Al5 Ir1 Pd1 Sr1 (Imm2, no. 44); r²SCAN; L* value 78; CIELAB a* 5; CIE 1976 b* coordinate 5; C* 7
Ag2 Au10 Sr1 (Fmmm, no. 69); r²SCAN; L* value 85; CIELAB a* 2; CIE 1976 b* coordinate 17; C* 17
P4 Pd7 Tb3 (C2/m, no. 12); r²SCAN; L* value 71; CIELAB a* 1; CIE 1976 b* coordinate -1; C* 1
Au1 Mg2 Y1 (F-43m, no. 216); r²SCAN; L* value 68; CIELAB a* 11; CIE 1976 b* coordinate -9; C* 14
Au1 In3 Pd2 Sc3 (P-62m, no. 189); r²SCAN; L* value 80; CIELAB a* 2; CIE 1976 b* coordinate 11; C* 12
Rh2 Si4 Y3 (C2/m, no. 12); r²SCAN; L* value 73; CIELAB a* 2; CIE 1976 b* coordinate 1; C* 2
Al1 Ge1 V1 (P4/nmm, no. 129); r²SCAN; L* value 73; CIELAB a* 5; CIE 1976 b* coordinate -4; C* 6
ScTi2Ru (Immm); r²SCAN; L* value 81; CIELAB a* -4; CIE 1976 b* coordinate 6; C* 7
ordered Hf₁.₅Zr₀.₅Au (P4mm, no. 99); r²SCAN; L* value 77; CIELAB a* 1; CIE 1976 b* coordinate 0.00; C* 1
Ca2LaRh (Pnma); r²SCAN; L* value 78; CIELAB a* 2; CIE 1976 b* coordinate 4; C* 5
Y4SiBiSe2 (P2/m); r²SCAN+rVV10; L* value 66; CIELAB a* 1; CIE 1976 b* coordinate 2; C* 2
Heusler HoPd₂Sn; r²SCAN; L* value 78; CIELAB a* -7; CIE 1976 b* coordinate 29; C* 30